Simulation summary

Calculations on cobalt(II) niobate (space group C2/m) with r2SCAN+U yield an average spin moment per Co atom including induced moments of 3 Bohr magnetons.

With r2SCAN, we obtain for potassium metaantimonate (space group R-3) a shear modulus G of 37 GPa and a Young modulus of 95 GPa.

With r2SCAN, we obtain for Ga27As26N (space group F-43m) a ⟨V_Bader⟩(Ga) of 16.4 Å^3, a ⟨V_Bader⟩(As) of 28.5 Å^3 and a ⟨V_Bader⟩(N) of 16.8 Å^3.

With r2SCAN+rVV10, we obtain for Y4Sb2AsTe (space group P2/m) a second-order elastic constant C11 of 128 GPa, a second-order elastic constant C12 of 35.1 GPa, a second-order elastic constant C13 of 49.4 GPa, a second-order elastic constant C22 of 128 GPa, a second-order elastic constant C23 of 49.9 GPa and a second-order elastic constant C33 of 113 GPa.